[r2SCAN+rVV10] non-crystalline Si₃₀.₂B₇.₅O₄₃.₆N₁₈.₇ (remark: a learned potential made the glass): ⟨Z*⟩ of B = 2.10 e, ⟨Z*⟩ of N = -2.02 e, ⟨Z*⟩ of O = -1.72 e, ⟨Z*⟩ of Si = 3.21 e
[r2SCAN+rVV10] amorphous Ta59Hf18Zr18Si5 oxide (remark: a learned potential made the glass): ⟨Z*⟩ of Hf = 5.25 e, ⟨Z*⟩ of O = -2.44 e, ⟨Z*⟩ of Si = 3.84 e, ⟨Z*⟩ of Ta = 5.94 e, ⟨Z*⟩ of Zr = 5.36 e
[r2SCAN+rVV10] amorphous Si52Al25Zr23 oxide (remark: a learned potential made the glass): ⟨Z*⟩ of Al = 2.79 e, ⟨Z*⟩ of O = -1.84 e, ⟨Z*⟩ of Si = 3.33 e, ⟨Z*⟩ of Zr = 4.42 e
[r2SCAN+rVV10] non-crystalline Al₂₂.₄Si₁₂.₂La₆.₁O₄₃.₉N₁₅.₄ (remark: a learned potential made the glass): ⟨Z*⟩ of Al = 2.69 e, ⟨Z*⟩ of La = 3.98 e, ⟨Z*⟩ of N = -2.30 e, ⟨Z*⟩ of O = -1.99 e, ⟨Z*⟩ of Si = 3.10 e
[r2SCAN+rVV10] non-crystalline Te-Sb (32 at.% Sb, balance Te) (remark: a learned potential made the glass): ⟨Z*⟩ of Sb = 3.95 e, ⟨Z*⟩ of Te = -1.86 e
[r2SCAN+rVV10] non-crystalline Se-Ge-As (30 at.% Ge and 5 at.% As, balance Se) (remark: a learned potential made the glass): ⟨Z*⟩ of As = 1.37 e, ⟨Z*⟩ of Ge = 2.35 e, ⟨Z*⟩ of Se = -1.20 e
[r2SCAN+rVV10] non-crystalline Si₂₀.₆Y₈.₃Mg₆.₇Al₄O₄₈.₃N₁₂.₁ (remark: a learned potential made the glass): ⟨Z*⟩ of Al = 2.83 e, ⟨Z*⟩ of Mg = 2.10 e, ⟨Z*⟩ of N = -2.24 e, ⟨Z*⟩ of O = -1.94 e, ⟨Z*⟩ of Si = 3.15 e, ⟨Z*⟩ of Y = 3.63 e
[r2SCAN+rVV10] amorphous Hf54Al23Si23 oxynitride with 50% N (remark: a learned potential made the glass): ⟨Z*⟩ of Al = 2.89 e, ⟨Z*⟩ of Hf = 4.69 e, ⟨Z*⟩ of N = -2.83 e, ⟨Z*⟩ of O = -2.41 e, ⟨Z*⟩ of Si = 3.32 e